1. Au₄In₇Sr₃ (C2/m): r²SCAN elastic constant C44 33.2 GPa, elastic constant C55 18.4 GPa, elastic constant C66 22.9 GPa, elastic constant C15 4.4 GPa, elastic constant C25 -9.8 GPa, elastic constant C35 1.7 GPa
2. Ag₃GeS₄ (I4̄2m), (112) face: r2SCAN+rVV10 (remark: perhaps lowered by a distortion) surface energy per unit area 0.52 J/m^2
3. Cl₃La₃O₆U (P6₃/m): r²SCAN average QTAIM atomic volume of La 18.3 Å3, average QTAIM atomic volume of U 14.1 Å3, average QTAIM atomic volume of O 12.4 Å3, average QTAIM atomic volume of Cl 26.5 Å3
4. La2Pt3AuSn4 (P-4m2): r²SCAN average QTAIM atomic volume of La 23.2 Å3, average QTAIM atomic volume of Pt 26.2 Å3, average QTAIM atomic volume of Au 24.2 Å3, average QTAIM atomic volume of Sn 20.3 Å3
5. Co₄Ni₂Rh₃ (C2/m): r²SCAN ρ_calc 10.2 g/cm3
6. BiLa₄SSe₂ (Imma): r2SCAN+rVV10 orbital-resolved DOS at EF for La 5d (eV⁻¹ per La atom) 0.73, orbital-resolved DOS at EF for La 4f (eV⁻¹ per La atom) 0.17, orbital-resolved DOS at EF for Bi 6s (eV⁻¹ per Bi atom) 0.001, orbital-resolved DOS at EF for Bi 6p (eV⁻¹ per Bi atom) 0.14, orbital-resolved DOS at EF for Se 4p (eV⁻¹ per Se atom) 0.059, orbital-resolved DOS at EF for S 3p (eV⁻¹ per S atom) 0.046
7. CSi5 (C222): GFN1-xTB (tight binding) atomic volume 17.9 Å3/atom
8. Br₃ClH₂Pu₂ (P3m1): r2SCAN+rVV10 distance to the convex hull 0.0 meV/atom, energy of cohesion 3.86 eV atom⁻¹, ρ_calc 6.98 g/cm3, spin-orbit-corrected formation energy per atom -1.615 eV atom⁻¹